| crystal | symmetry | theory | nearest neighbours (Fe–Cl) [Å] | nearest neighbours (Rb–Cl) [Å] |
|---|---|---|---|---|
| RbFe2Cl8 | C2/m | r2SCAN+U+rVV10 | 2.18 | 3.32 |